DFT results

When hexagonal InFeO₃ is calculated with hybrid DFT (HSE06), the HSE06 Young's modulus is 205 GPa, the modulus of rigidity from HSE06 is 77 GPa, the K_HSE06 is 191 GPa and the specific modulus is 33.1 GPa cm³/g.